DFT results

r²SCAN run on BaIn4Ga (Cmcm) (remark: metallic, and in good metals electrons carry most of the heat) finished: bulk over shear modulus = 4.42, longitudinal sound speed = 2.75 km/s, transverse sound speed = 1.15 km/s, mean sound speed = 1.30 km/s, Debye temperature = 127 K, minimum lattice thermal conductivity = 0.30 W/(m K)